Calculated properties

Compound; Space group; Theory; Remark; Result
Zr2TiS6; P-3m1; DFT (LDA); -; unit-cell volume (9 atoms) 154.9 Å³
AgHg2GaSe3S; Cm; PET-OMAD-S (machine-learned potential); -; volume of the unit cell (16 atoms) 409.0 Å³
Ti-Ag-Zn-Al compound TiAgZnAl; F4̄3m; AM05; -; "cell volume V 247.3 Å³; number of formula units Z 4; volume per atom 15.46 Å³"
WSeO₆; P4/mmm; PET-OMat-S (machine-learned potential); -; "volume of the unit cell 108.4 Å³; number of formula units Z 1"
Pd-Cu-Zn compound Pd₂Cu₂Zn; I4/mmm; PET-OMat-S (machine-learned potential); -; "conventional cell volume (10 atoms) 135.7 Å³; volume per atom 13.57 Å³"
Ba-Ir-Sn compound BaIr₂Sn₂; I4/mmm; DFT-PBEsol; -; cell volume V (Z = 2) 232.6 Å³
Ag₂CuReO₄Te; P2₁2₁2₁; DFT-r2SCAN; -; "volume of the unit cell 760.3 Å³; number of atoms in the cell 36"
Pt-Cd compound PtCd₂; Fm3̄m; HISS; -; "unit cell volume 261.2 Å³; number of formula units Z 4"
chalcopyrite CuBSe₂; -; SOGGA11; -; "volume of the unit cell 268.5 Å³; number of formula units Z 4"
V2Fe; I4/mmm; DFT-r2SCAN; doubtful; "unit cell volume 75.47 Å³; number of atoms in the cell 6"
V6AgSe8; R-3; DFT-r2SCAN; -; volume of the unit cell (hexagonal axes, 45 atoms) 864.7 Å³
tungsten selenide (W₃Se₁₀); C2; r2SCAN+rVV10; -; volume of the conventional unit cell (78 atoms) 1943 Å³
FePTe₃; C2/m; rev-vdW-DF2; -; "volume of the unit cell (Z = 4) 486.6 Å³; volume per atom 24.33 Å³"
Co-Fe-Pd-Ni compound Co₃FePdNi₃; P4mm; EAM (force field); -; "cell volume V 93.02 Å³; number of formula units Z 1"
barium yttrium indium telluride (Ba₂YInTe₅); Cmc2₁; PBE+D3; -; "unit cell volume (36 atoms) 1269 Å³; volume per atom 35.25 Å³"
FeB-type titanium monosilicide; Pnma; optB88-vdW; -; cell volume (8 atoms) 119.7 Å³